First-principles data

Crystal & Space group & Theory & Result \\
\hline
ULi$_2$Rb$_2$S$_4$ & C2/m & r2SCAN+rVV10 & closest Li–S contact distance 2.42 Å; closest U–S contact distance 2.70 Å; closest Rb–S contact distance 3.39 Å \\
Ga$_4$Co$_3$Mg$_2$ & Fmmm & DFT-r2SCAN & minimum Co–Co interatomic distance 2.46 Å; closest Co–Ga contact distance 2.49 Å; closest Mg–Co contact distance 2.84 Å \\
NbKBr$_6$ & C2/c & r2SCAN+rVV10 & closest Nb–Br contact distance 2.51 Å; closest K–Br contact distance 3.32 Å \\
Ag$_2$NiMg$_6$ & P$\bar{6}$2m & DFT-r2SCAN & closest Mg–Ni contact distance 2.58 Å; closest Mg–Ag contact distance 2.90 Å \\
lithium chlorite & P4$_2$/ncm & r2SCAN+rVV10 & closest Cl–O contact distance 1.58 Å; closest Li–O contact distance 1.95 Å \\
Ba$_2$InO$_7$H$_7$ & C2/c & DFT-r2SCAN & closest O–H contact distance 0.96 Å; closest In–O contact distance 2.12 Å; closest Ba–O contact distance 2.64 Å \\
FeLaSrO$_4$ & I4mm & r2SCAN+U & closest Fe–O contact distance 1.95 Å; closest La–O contact distance 2.37 Å; closest Sr–O contact distance 2.41 Å \\
Cu$_2$TeI$_4$ & I4/m & r2SCAN+rVV10 & closest Cu–I contact distance 2.60 Å; closest Te–I contact distance 3.01 Å \\